Simulation summary

AlGaIn₂Sb₄ (space group Amm2)
functional: r2SCAN
largest Sb–ligand distance in the first coordination shell: 2.817 angstrom

HfTa₂W₄ (space group P1)
functional: r2SCAN
V/N: 17.5 Å3/atom

NaPbB5O9 (space group P21/c), Dy on Na's site
functional: r2SCAN with HSE06 band edges
remark: further charges may be stable; 4f levels left out
(+/2+) charge transition level above the VBM: 4.55 eV
(+/2+) charge transition level below the CBM: 1.39 eV
(0/+) charge transition level above the VBM: 4.82 eV
(0/+) charge transition level below the CBM: 1.13 eV

AgCaYZn (space group P4mm)
functional: r2SCAN
V/N: 24.0 Å3/atom

Gd2W3O12 (space group Pba2)
functional: r2SCAN
nearest-neighbour W–O distance: 1.76 angstrom
nearest-neighbour Gd–O distance: 2.26 angstrom

Ni₃O₁₆Te₂Ti₃ (space group Cm)
functional: r2SCAN+U
elastic constant C46: -4.0 GPa

AgAlMg₂Se₄ (space group I-42m), Cr_Mg
functional: DD-RSH-CAM
(0/+) charge transition level below the CBM: 3.37 eV
(-/0) charge transition level above the VBM: 3.32 eV

AlTiZr (space group Cmcm)
functional: r2SCAN
magnitude of the Ti quadrupole coupling constant: 10.5 MHz
highest ν_NQR(Ti): 2.21 MHz
electric field gradient V_zz at Al: 2.22 ×10²¹ V/m²
asymmetry parameter of the electric field gradient at Al: 0.43
magnitude of the Al quadrupole coupling constant: 7.87 MHz
highest ν_NQR(Al): 2.28 MHz

Si₂Te (space group Cmcm), conduction electrons
functional: HSE06 + spin-orbit coupling
maximum power factor per unit relaxation time (PF/τ) for Seebeck magnitudes ≥ 100 μV/K at 300 K: 6.1 ×10¹⁰ W/(m K² s)
maximum power factor per unit relaxation time (PF/τ) for Seebeck magnitudes ≥ 100 μV/K at 600 K: 32 ×10¹⁰ W/(m K² s)

GaSb/InSb₀.₀₆₂₅As₀.₉₃₇₅ interface, pseudomorphic on GaSb(110)
functional: HSE06 + spin-orbit coupling
conduction band offset of InSb0.0625As0.9375 with respect to GaSb: -0.909 eV
valence band offset of GaSb with respect to InSb0.0625As0.9375: 0.525 eV
calculated bandgap of GaSb: 0.593 eV
calculated bandgap of InSb0.0625As0.9375: 0.209 eV

MoB on Cd2SeTe(110)
functional: r2SCAN with HSE06 band edges
remark: this method failed its lab check
n-type barrier height: 0.20 eV
p-type barrier height: 0.90 eV

BrCa₂N₂ (space group C2/c), -1% (010) biaxial strain
functional: r2SCAN
unit-cell parameter a: 14.27 angstrom
b-axis length: 3.974 angstrom
unit-cell parameter c: 6.475 angstrom
mass density: 3.487 g cm⁻³
average nearest-neighbour interatomic distance: 2.026 angstrom
shortest bond length from Ca to its first coordination sphere: 2.234 angstrom

amorphous Ta61Mg39 oxide
functional: r2SCAN+rVV10
remark: a learned potential made the glass; this method failed its lab check; its conductivities tend to be low
Allen-Feldman thermal conductivity at 600 K: 0.926 W m⁻¹ K⁻¹

AlScTe₃ (space group Ama2)
functional: r2SCAN+rVV10
remark: elastically unstable
mass density: 4.52 g cm⁻³

CdPd₄Si₂ (space group P4₂/mnm), (201)-oriented surface
functional: r2SCAN
electron work function: 4.66 eV

C₃Mo₄ (space group Pmn2₁), non-spin-polarized
functional: r2SCAN
V/N: 11.2 Å3/atom

hexagonal Ti(10-10)/high-temperature BaSiO₃(001)
functional: r2SCAN+rVV10
remark: this method failed a lab check: work of separation
ideal work of separation: 1.89 J/m²

Sc2Rh5P2 (space group P4/mmm)
functional: r2SCAN
average QTAIM charge of Sc: 1.69 e
average QTAIM charge of Rh: -0.59 e
average QTAIM charge of P: -0.22 e

Ag₂GeTe₄ (space group I-42m)
functional: r2SCAN+rVV10
perceptual lightness L*: 55
a*: 12
yellowness (b*): 0.00
colour coordinate C* (CIELAB): 12

monoclinic Ga₂O₃, V_Ga–Sn_Ga complex
functional: HSE06
remark: Sn_Ga–v_Ga can rearrange into a lower defect
(2-/0) charge transition level above the VBM: 1.75 eV
(2-/0) charge transition level below the CBM: 2.43 eV

1T-PtS₂, Eu_Pt
functional: r2SCAN+rVV10 with HSE06 band edges
remark: further charges may be stable
number of unpaired electrons (q = -2): 7

Hf₃O₈Zr (space group P-1), Al_Hf, 2i Wyckoff site with reduced coordinates (0.22, 0.21, 0.98)
functional: r2SCAN with HSE06 band edges
(-/0) charge transition level above the VBM: 1.11 eV
(-/0) charge transition level below the CBM: 4.40 eV

defect chalcopyrite Ga₂HgS₄
functional: r2SCAN
Kurtz–Perry effective second-harmonic generation coefficient d_KP: 22.1 pm/V
maximum second-order NLO coefficient d for co-polarized fundamental and SH waves: 30.2 pm/V
Miller's delta: 0.170 pm/V

Ge2SiAs3 (space group C2/m), at 300 K
functional: r2SCAN+rVV10
lattice thermal conductivity κ_L of an individual 100 nm crystallite along the a axis: 2.3 W m⁻¹ K⁻¹
intragranular κ_lat along the b axis (grain size 100 nm): 16 W m⁻¹ K⁻¹
c-axis κ_ph within one 100 nm crystallite: 3.1 W m⁻¹ K⁻¹

mu-Nb₇Ni₆, (01-12)-oriented surface, top layer NbNi₂, then Nb
functional: r2SCAN
surface energy: 2.59 J/m²

C₂Cl₄N₃P (space group Cmcm)
functional: r2SCAN+rVV10
V/N: 19.0 Å3/atom

Heusler Ru2TiAl (space group Fm-3m)
functional: r2SCAN, for the best-conducting or the mean polarisation
remark: above a zero of ε1 at 1.37 eV that is too damped to count
ħω_p of the lowest plasmon (most conductive polarisation or polarisation average): 8.16 eV

FNSi (space group Pmn2₁)
functional: r2SCAN and r2SCAN+rVV10
electronic dielectric constant: 2.84
ε_ionic: 2.43
refractive index (RI): 1.69
Δn: 0.193
reflectivity below the band gap: 0.065
electronic polarisability: 3.06 Å³ per formula unit

Ba2Ca(HPO4)2(H2PO4)2 (space group P21/c)
functional: r2SCAN
elastic constant C46: -4.2 GPa

SSb₂Te₂ (space group R-3m)
functional: r2SCAN+rVV10
calculated electronic band gap of a single layer: 0.94 eV
calculated minimum direct band gap of the monolayer: 1.14 eV
calculated monolayer band gap with spin-orbit coupling: 0.67 eV

C₁₆H₁₀ClN₃O₂Zn (space group P2₁/m)
functional: r2SCAN+rVV10
highest phonon frequency ω_max: 3240 cm⁻¹
mean vibrational frequency: 1039 cm⁻¹
Θ_D from the first moment of the phonon DOS: 1993 K
width of the widest forbidden frequency range between phonon bands: 1541 cm⁻¹
zero-point vibrational energy: 193.2 meV atom⁻¹
specific isochoric heat capacity c_v at T = 298 K: 0.858 J/g·K

BiRbSTe (space group R3m)
functional: r2SCAN
calculated minimum direct energy gap: 1.736 eV